Simulation summary

| Compound | Symmetry | Functional | Result |
|---|---|---|---|
| CoIn2SnO6 | R3, No. 146 | r2SCAN+U | ∂Eg/∂p 7.5 meV/GPa; calculated hydrostatic deformation potential of the gap (dE_g/dlnV) -1.26 eV; calculated rate of change of the minimum vertical gap with the natural logarithm of volume -1.26 eV; normalized volume derivative of the magnetic moment, (V/M)(dM/dV) 0.01; bulk modulus B 169 GPa |
| Nb6CuP2 | P-62m, No. 189 | GGA-PBEsol | D(E) averaged from about 0.2 eV below to about 0.2 eV above EF 0.804 states/eV per atom; G_Hill 54.69 GPa; Young's modulus (Voigt–Reuss–Hill average) 150.9 GPa; elastic stiffness constant C11 271.1 GPa; elastic stiffness constant C12 218.7 GPa; elastic stiffness constant C13 149.9 GPa |
| SrCo2Si | P63/mmc | r²SCAN | total magnetic moment per atom 0.0 μ_B/atom |
| Sr2Ta2O5N | P4/mmm | r²SCAN | electronic DOS at the Fermi energy 0.18 per eV per atom |
| Tl3Sr2PaS6 | C2/m | r2SCAN+rVV10 | splitting of the top two valence bands 0.46 eV |
| CsCuHgSe2 | Cmme, No. 67 | r2SCAN+rVV10 | effective mass of electrons 0.33 mₑ |
| BiAs3O6 | P4_332, No. 212 | r2SCAN+rVV10 | crystal density 5.44 g/cm³; decomposition energy (negative if stable) 29 meV per atom; E_coh per atom 4.20 eV per atom |
| DyPt4In | F-43m | r²SCAN | L* (CIELAB colour) 81; CIELAB a* -6; color parameter b* 3; colour coordinate C* (CIELAB) 7 |